With r2SCAN+U, we obtain for monoclinic Ga1 O5 Sc2 Ti1 (C2/m, no. 12) a unit cell volume of 1911 Å³ and a number of formula units Z of 16.
Calculations on tetragonal Al1 Sc6 Sn1 (P4/mmm, no. 123) with DFT-r2SCAN yield a unit cell volume of 178.4 Å³ and a number of atoms in the cell of 8.